Computed values

| compound | symmetry | system | method | calculated band gap [eV] | lab value |
|---|---|---|---|---|---|
| C7H5Br2NO2 | P-1 | +1% uniaxial strain along [010] | mBEEF | 3.00 | - |
| BiF5Mg | P2_1/c, #14 | - | hybrid DFT (HSE06) | 6.42 | - |
| CsBe4Sb3 | P4/mmm | - | WC | 0.00 | - |
| CSc2SnY | P4/mmm, #123 | - | DFT (PBEsol) | 0.00 | - |
| AgBi2 | C2/m, #12 | - | r²SCAN+rVV10 | 0.00 | AgBi2 (phase not stated): band gap = 0 eV (a metal, no gap) |
| Cl6InK2Sc | R-3, #148 | - | DD-r²SCANH | 5.31 | - |
| CaO8P2V | C2/m, #12 | - | hybrid DFT (HSE06) | 3.14 | - |
| Mg2SSe | I4_1/amd, #141 | at 2 GPa | N12-SX | 3.37 | - |
| Li3GaAl2O6 | C2/m | - | hybrid DFT (HSE06) | 7.19 | - |
| Hf2O8SiTi | I-4, #82 | - | hybrid DFT (HSE06) | 4.93 | - |
| magnesium methanide (Mg2C) | Fm-3m, #225 | +3% biaxial strain in the (001) plane, other dimensions held | DD-r²SCANH | 1.50 | - |
| Rb2TeO4 | I4/mmm | - | hybrid DFT (HSE06) | 2.98 | - |